Computed values

Crystal & Space group & Method & Result \\
\hline
Ta4Nb4NiPd3 & I4mm & MACE-MPA-0 (machine-learned potential) & unit cell volume (24 atoms) 401.6 Å³ \\
BiCa$_2$ScO$_6$ & R3, #146 & SevenNet-0 (machine-learned potential) & unit cell volume (hexagonal axes, 30 atoms) 413.3 Å³ \\
Mo$_3$P & I$\bar{4}$2m, #121 & r2SCAN meta-GGA & unit cell volume 462.4 Å³; number of atoms in the cell 32 \\
Am$_2$TlI$_6$ & P$\bar{3}$1m, #162 & r²SCAN+rVV10 & unit cell volume 409.9 Å³; number of formula units Z 1 \\